With r²SCAN, we obtain for monoclinic Co₃MnB₄ (Pm) a calculated density of 7.30 g/cm3, an energy relative to competing phases of 56 meV per atom, a cohesive energy E_c of 5.55 eV per atom and a Fermi-level density of states of 0.44 per eV per atom.
When Ga2Se (phase not stated) is measured, the density is 5.02 g/cm³. Calculations on trigonal Ga₂Se (P3̄m1) with r2SCAN+rVV10 yield a calculated density of 5.29 g/cm3, an energy relative to competing phases of 42 meV per atom, a cohesive energy E_c of 3.33 eV per atom and a Fermi-level density of states of 0.10 per eV per atom.
With r2SCAN+rVV10, we obtain for melt-quenched amorphous La₀.₈₈Si₀.₁₂OxNy (N/(N+O) = 0.34) (remark: a learned potential made the glass) a mass density (ρ) of 6.066 g/cm3, a Young's modulus E of 78.0 GPa, a mean coordination of the cations of 5.85, a mean nearest-neighbour bond distance of 2.426 Å and a formation energy per atom of -2.82 eV per atom.
With r²SCAN, we obtain for monoclinic HfCu₂Na₂Te₄ (C2/m) a calculated density of 6.182 g/cm3, an average nearest-neighbor distance of 2.781 Å, a length of lattice vector a of 15.33 Å, a unit cell dimension b of 4.119 Å, a c of 7.994 Å and an interaxial angle β in the conventional cell of 113.4 deg.
With r²SCAN, we obtain for monoclinic Ba₅C₂F₂ (P2₁/m) a calculated density of 4.02 g/cm3, a cohesive energy E_c of 4.43 eV per atom and a Fermi-level density of states of 0.29 per eV per atom.
When Zr2InC (P63/mmc) is measured, the density is 7.1 g/cm³ (theoretical density from lattice parameters). With r²SCAN, we obtain for Zr2InC MAX phase (P63/mmc) a calculated density of 6.98 g/cm3, an energy relative to competing phases of -37 meV per atom, a cohesive energy E_c of 6.17 eV per atom and a Fermi-level density of states of 0.26 per eV per atom.
With r²SCAN, we obtain for hexagonal InCu₃ (P6₃/mmc) a calculated density of 9.18 g/cm3, an energy relative to competing phases of 21 meV per atom, a cohesive energy E_c of 3.53 eV per atom and a Fermi-level density of states of 0.32 per eV per atom.
With r²SCAN, we obtain for triclinic Sn₁₅TcGe₈Si₇Te (P1) a calculated density of 5.12 g/cm3, an energy relative to competing phases of 242 meV per atom, a cohesive energy E_c of 3.61 eV per atom and a Fermi-level density of states of 0.04 per eV per atom.
Calculations on melt-quenched amorphous In₀.₅₈Zn₀.₃₇Ga₀.₀₅O₁.₃₁₅ with r2SCAN+rVV10 (remark: a learned potential made the glass) yield a mass density (ρ) of 6.501 g/cm3, a Young's modulus E of 108.606 GPa, a mean coordination of the cations of 5.100, a mean nearest-neighbour bond distance of 2.101 Å and a formation energy per atom of -1.715 eV per atom.
With r2SCAN+rVV10, we obtain for melt-quenched amorphous Al₀.₃₉Sn₀.₃₆In₀.₂₅O₁.₆₈ (remark: a learned potential made the glass) a mass density (ρ) of 5.524 g/cm3, a Young's modulus E of 124.636 GPa, a mean coordination of the cations of 5.280, a mean nearest-neighbour bond distance of 1.998 Å and a formation energy per atom of -2.284 eV per atom.
Calculations on CsNaZnGeP4 (I-4) with r2SCAN+rVV10 yield a calculated density of 3.34 g/cm3, an energy relative to competing phases of 85 meV per atom and a cohesive energy E_c of 3.10 eV per atom.
With r2SCAN+rVV10, we obtain for melt-quenched amorphous Hf₀.₇Y₀.₃OxNy (N/(N+O) = 0.4) (remark: a learned potential made the glass) a mass density (ρ) of 8.392 g/cm3, a Young's modulus E of 139 GPa, a mean coordination of the cations of 5.89, a mean nearest-neighbour bond distance of 2.190 Å and a formation energy per atom of -2.91 eV per atom.